With GGA-PBEsol, we obtain for Y3FeNi2 (P4/mmm) a unit cell volume of 109.0 Å³ and a number of atoms in the cell of 6.
With r²SCAN, we obtain for Ca2MgS3 (No. 71) a cell volume V of 256.1 Å³, a number of formula units Z of 2 and a volume per atom of 21.34 Å³.